DFT results

r²SCAN+rVV10 gives Rb2HgSe2 in Pbam a unit cell volume of 355.2 Å³ and a number of atoms in the cell of 10.
MS0 gives Cs2ZrI6 in No. 225 a cell volume V of 1701 Å³ and a number of formula units Z of 4.
DFT-PBEsol gives Ti3Al3CN5 in No. 156 a unit cell volume (12 atoms) of 107.9 Å³.
PET-OMAD-S (machine-learned potential) predicts that Mg3Se2S in No. 44 has a unit cell volume (Z = 2) of 298.7 Å³ and a volume per atom of 24.89 Å³.
DFT-r2SCAN predicts that RbNaRuO4 in No. 11 has a unit-cell volume (14 atoms) of 256.2 Å³.
SOGGA predicts that TiTaWRu3 in No. 156 has a unit cell volume (Z = 1) of 88.15 Å³ and a volume per atom of 14.69 Å³.
MACE-MPA-0 (machine-learned potential) predicts that SnPbO3 in No. 38 has a volume of the unit cell of 143.4 Å³ and a number of atoms in the cell of 10.
r²SCAN0 predicts that Ca16Zr15WO48 in No. 2 has a unit-cell volume of 1014 Å³ and a number of atoms in the cell of 80.
DFT-r2SCAN gives Ca2CeTaN4 in No. 10 a unit cell volume (Z = 1) of 110.1 Å³.
HSE12s gives ScZr4Zn in No. 65 a unit-cell volume of 266.4 Å³, a number of formula units Z of 2 and a volume per atom of 22.20 Å³.
DFT-r2SCAN predicts that LiPN2 in I-42d has a unit-cell volume (Z = 4) of 148.6 Å³.
DFT-PBEsol gives V2ZrCo3 in No. 123 a volume of the conventional unit cell (Z = 1) of 76.71 Å³.
r²SCAN+rVV10 predicts that AgScVSe4 in No. 74 has a cell volume V of 641.5 Å³ and a number of formula units Z of 4.
DFT-HSE06 gives MgGa2SnN4 in No. 121 a cell volume V of 200.5 Å³ and a number of atoms in the cell of 16.
r²SCAN+rVV10 predicts that monazite-type TbPO4 has a unit cell volume of 270.7 Å³ and a number of atoms in the cell of 24.
PET-MAD-S 1.6 (machine-learned potential) predicts that MoSi2-type Zr2Pd has a unit cell volume (6 atoms) of 120.7 Å³.